barium hafnium titanium oxide Ba3HfTi2O9 [P-3m1], p-type carriers; r²SCAN with spin–orbit coupling; thermopower at 600 K for a doping level of 1e+18 cm⁻³ 815 μV K⁻¹; thermopower at 600 K for a doping level of 1e+19 cm⁻³ 617 μV K⁻¹; thermopower at 600 K for a doping level of 1e+20 cm⁻³ 419 μV K⁻¹; thermopower at 600 K for a doping level of 1e+21 cm⁻³ 222 μV K⁻¹
BaCl2·H2O [Pnma], p-type carriers; HSE06 with spin–orbit coupling; thermopower at 600 K for a doping level of 1e+18 cm⁻³ 708 μV K⁻¹; thermopower at 600 K for a doping level of 1e+19 cm⁻³ 510 μV K⁻¹; thermopower at 600 K for a doping level of 1e+20 cm⁻³ 315 μV K⁻¹; thermopower at 600 K for a doping level of 1e+21 cm⁻³ 144 μV K⁻¹
alpha-CsHF2, mobile electrons; HSE06 with spin–orbit coupling; thermopower at 600 K for a doping level of 1e+18 cm⁻³ -498 μV K⁻¹; thermopower at 600 K for a doping level of 1e+19 cm⁻³ -302 μV K⁻¹; thermopower at 600 K for a doping level of 1e+20 cm⁻³ -127 μV K⁻¹
Ag2SrGeSe4 [I222], mobile electrons; r²SCAN with spin–orbit coupling (remark: The undoped crystal's own electrons and holes change the coefficient by 10 μV/K or more up to 10¹⁹ per cm³ at 600 K and up to 10¹⁹ at 900 K, and the second set's often at heavier doping and lower temperature too. Those values hang on the gap, and on giving electrons and holes the same relaxation time. r2SCAN usually makes a gap too narrow. HSE06 gives these bands a gap of 0.73 eV); thermopower at 600 K for a doping level of 1e+18 cm⁻³ -113 μV K⁻¹; thermopower at 600 K for a doping level of 1e+19 cm⁻³ -295 μV K⁻¹; thermopower at 600 K for a doping level of 1e+20 cm⁻³ -144 μV K⁻¹; thermopower at 600 K for a doping level of 1e+21 cm⁻³ -75 μV K⁻¹
Mg4B6O12S [I-43m], mobile electrons; r²SCAN with spin–orbit coupling; thermopower at 600 K for a doping level of 1e+18 cm⁻³ -496 μV K⁻¹; thermopower at 600 K for a doping level of 1e+19 cm⁻³ -300 μV K⁻¹; thermopower at 600 K for a doping level of 1e+20 cm⁻³ -126 μV K⁻¹
NbSrO2N [Ima2], p-type carriers; HSE06 with spin–orbit coupling; thermopower at 600 K for a doping level of 1e+18 cm⁻³ 645 μV K⁻¹; thermopower at 600 K for a doping level of 1e+19 cm⁻³ 447 μV K⁻¹; thermopower at 600 K for a doping level of 1e+20 cm⁻³ 251 μV K⁻¹; thermopower at 600 K for a doping level of 1e+21 cm⁻³ 77 μV K⁻¹
yttrium magnesium indium sulfide YMgInS4 [Imma], mobile electrons; r²SCAN with spin–orbit coupling; thermopower at 600 K for a doping level of 1e+18 cm⁻³ -393 μV K⁻¹; thermopower at 600 K for a doping level of 1e+19 cm⁻³ -205 μV K⁻¹; thermopower at 600 K for a doping level of 1e+20 cm⁻³ -70 μV K⁻¹
Mg4P6N12S [I-43m], electrons; r²SCAN with spin–orbit coupling; thermopower at 600 K for a doping level of 1e+18 cm⁻³ -492 μV K⁻¹; thermopower at 600 K for a doping level of 1e+19 cm⁻³ -296 μV K⁻¹; thermopower at 600 K for a doping level of 1e+20 cm⁻³ -123 μV K⁻¹